r²SCAN run on Zn2Si2As3P (space group C2), (11-1) surface, ending in ZnSiAsP over ZnAs, from the bulk band edges finished: surface ionization energy = 5.27 eV
r²SCAN run on Y3IrO (space group Cmcm) finished: plasma frequency = 2.31 eV, rms Fermi velocity = 2.67 ×10⁵ m/s, resistivity times mean free path = 27.6 ×10⁻¹⁶ Ω m², lowest plasma frequency = 1.32 eV, highest plasma frequency = 2.75 eV, resistivity times mean free path along best axis = 20.9 ×10⁻¹⁶ Ω m²
r2SCAN+rVV10 run on S1 Sb1 Te2 Y4 (space group No. 10) finished: colour CIELAB (L*) = 60, colour CIELAB (a*) = 0.00, colour CIELAB (b*) = 3, colour CIELAB (C*) = 3
HSE06, corrected for spin-orbit coupling run on beta-CdTeO3 finished: formation energy = -1.07 eV/atom [experimental value: CdTeO3 (amorphous): formation enthalpy -618 kJ/mol]
r²SCAN run on Co2 I1 Tb2 (space group No. 194) finished: mean interband ε2 from 800 to 2500 nm = 17
r2SCAN+rVV10 run on C10H13NO4 (space group No. 2) finished: electron effective mass = 2.10 m_e
PBEsol run on Nb4GaC2P (space group P-6m2), neutral P vacancy, 32-atom cell, from the pure elements finished: formation energy = 2.86 eV
r²SCAN run on Co2 Sn4 Y3 (space group No. 12) finished: sizes of spin moments (with spin-orbit coupling, Co) = 1.52 μB
r²SCAN run on Cs1 F6 Rb2 Ru1 (space group No. 59) finished: mean Bader charge (Cs) = 0.93 e, mean Bader charge (Rb) = 0.91 e, mean Bader charge (Ru) = 1.77 e, mean Bader charge (F) = -0.75 e
r²SCAN run on TiNbTc (space group P3m1), (10-11) surface finished: surface energy = 2.70 J/m2
HSE06 run on C3 N3 Ti4 V2 (space group No. 156), neutral C(N) defect (site 3 of 3), 48 atoms per supercell finished: density of states within about 0.4 eV of the Fermi level = 0.321 states/eV per atom
derived from r2SCAN and from the RPA on formation and cohesion (on r2SCAN's orbitals) run on F6 Hf1 Pb1 (space group No. 67) finished: excess of the RPA's formation energy over the functional's = 0.13 eV per atom